Calculated properties

compound & space group & system & functional & result \\
\hline
orthorhombic V$_{2}$P$_{3}$ & Cmcm & - & r2SCAN+rVV10 & volume 13.8 Å³ per atom \\
Mg2ZrO4 & C2/m & electrons & r2SCAN + spin-orbit coupling & highest power factor over relaxation time (300 K) 6.2 ×10¹⁰ W/(m K² s); highest power factor over relaxation time (600 K) 19 ×10¹⁰ W/(m K² s); highest power factor over relaxation time (900 K) 31 ×10¹⁰ W/(m K² s) \\